| compound | space group | theory | remark | result |
|---|---|---|---|---|
| Br1 Cl2 K1 | R-3m | GGA-PBEsol | - | elastic modulus C$_{11}$ 10.76 GPa; elastic modulus C$_{12}$ 7.90 GPa; elastic modulus C$_{13}$ 9.57 GPa; elastic modulus C$_{33}$ 23.35 GPa; elastic modulus C$_{44}$ 0.28 GPa; highest Γ-point phonon frequency of the simulation cell 273.3 cm^-1 |
| NaAuS | P63/mmc | GGA-PBEsol | doubtful: the cell is unstable against strain in DFT | elastic modulus C$_{11}$ 63.80 GPa; elastic modulus C$_{12}$ 158.1 GPa; elastic modulus C$_{13}$ 16.59 GPa; elastic modulus C$_{33}$ 37.68 GPa; elastic modulus C$_{44}$ 10.05 GPa |